Q: What does PET-OMat-S (machine-learned potential) give for InGa4N2As3 (space group R3m)?
A: The conventional cell volume (hexagonal axes, Z = 3) is 590.2 Å³.

Task: estimate the DFT-PBEsol result for A15 Nb3Ge (space group Pm-3n).
Answer: unit cell volume 132.6 Å³, number of atoms in the cell 8 and volume per atom 16.58 Å³